formula	symmetry	system	theory	result
Fe2Pd8Sb	C2/m	(100) surface, 6.7 Å film	GGA-PBEsol	density of states within about 0.2 eV of the Fermi level 0.720 states/eV per atom; largest spin moment on one atom 3.372 μB
tetragonal Ta5Cr4Ni	P4/mmm	-	PET-OMat-S (machine-learned potential)	lowest optical phonon at the zone centre (negative if imaginary) 39.43 cm⁻¹